Calculated properties

tetragonal Mn2LaGeP [I4mm, #107]; r2SCAN meta-GGA; states at the Fermi level: 0.39 per eV per atom
monoclinic Ni7Y3Si4 [C2/m, #12]; r2SCAN meta-GGA; states at the Fermi level: 0.52 per eV per atom
hexagonal Zr2PTe [P63/mmc, #194]; r2SCAN meta-GGA; states at the Fermi level: 0.38 per eV per atom
tetragonal Ru2YGe2B [P4/mmm, #123]; r2SCAN meta-GGA; states at the Fermi level: 0.41 per eV per atom
tetragonal Bi3La4Sr2N2 [I4/mmm, #139]; r²SCAN+rVV10; states at the Fermi level: 0.28 per eV per atom
orthorhombic Sn9In2Ba3 [Immm, #71]; r2SCAN meta-GGA; states at the Fermi level: 0.37 per eV per atom
rhombohedral Fe3Sc2Si [R-3m, #166]; r2SCAN meta-GGA; states at the Fermi level: 0.55 per eV per atom
tetragonal Sn2LaSb [P4/mmm, #123]; r²SCAN+rVV10; states at the Fermi level: 0.59 per eV per atom
cubic InZnCuPd [F-43m, #216]; r2SCAN meta-GGA; states at the Fermi level: 0.26 per eV per atom
rhombohedral Ga7Pd2Ca3 [R-3m, #166]; r2SCAN meta-GGA; states at the Fermi level: 0.46 per eV per atom
Ca2MnPt3Si4 [P-4m2]; r2SCAN meta-GGA; states at the Fermi level: 0.44 per eV per atom
CoPd12Au3 [P4/mmm]; r2SCAN meta-GGA; states at the Fermi level: 0.96 per eV per atom
rhombohedral TlPd3K2 [R-3m, #166]; r2SCAN meta-GGA; states at the Fermi level: 0.27 per eV per atom
tetragonal Zn3MgSr [P42/mmc, #131]; r2SCAN meta-GGA; states at the Fermi level: 0.56 per eV per atom
orthorhombic CoLa5Sb2 [Pbam, #55]; r²SCAN+rVV10; states at the Fermi level: 0.73 per eV per atom
tetragonal ZnPd4Ca2Sb3 [P-4m2, #115]; r2SCAN meta-GGA; states at the Fermi level: 0.41 per eV per atom